Q: What does PBE give for Zn2SSe (space group P3m1)?
A: The volume of the conventional unit cell is 174.7 Å³ and the number of atoms in the cell is 8.

Q: What does r²SCAN give for ZnK2O2 (space group Ibam)?
A: The unit cell volume is 333.8 Å³, the number of formula units Z is 4 and the volume per atom is 16.69 Å³.